NbGaBr6 (R-3) was studied in TM, where its cell volume V (hexagonal axes, Z = 3) equals 708.2 Å³.

Fe₂(SeO₃)₃·H₂O (No. 14) was studied in r²SCAN+U, where its cell volume V (68 atoms) equals 905.1 Å³.

HfFeCu₄ (No. 216) was studied in r²SCAN, where its unit cell volume (24 atoms) equals 317.7 Å³.

Within r²SCAN+rVV10, TiNi3Al2 (P-3m1) is found to have a cell volume V of 146.0 Å³ and a number of atoms in the cell of 12.

Within PBE, In₅AlN₆ (No. 156) is found to have a unit cell volume (Z = 1) of 180.9 Å³.

Within PBEsol, PtAuAg10 (Cm) is found to have a cell volume of 396.9 Å³ and a number of atoms in the cell of 24.

Within r²SCAN, Sc₂Co₃Ga (No. 194) is found to have a unit cell volume of 174.2 Å³, a number of formula units Z of 2 and a volume per atom of 14.52 Å³.

Within r²SCAN+U, NaLiUBr₆ (No. 163) is found to have a cell volume (18 atoms) of 563.9 Å³.

Within PET-OMAD-S (machine-learned potential), TiPtSi (No. 186) is found to have a conventional cell volume (Z = 2) of 90.38 Å³.

Within r²SCAN, SrSc₄O₆ (No. 63) is found to have a unit-cell volume (Z = 4) of 530.2 Å³.

TiTa₆MnFe₈Sb₈ (No. 216) was studied in r²SCAN, where its conventional cell volume (Z = 4) equals 1656 Å³ and its volume per atom equals 17.25 Å³.

LaAgSe (No. 62) was studied in r²SCAN, where its volume of the unit cell equals 323.5 Å³, its number of atoms in the cell equals 12 and its volume per atom equals 26.96 Å³.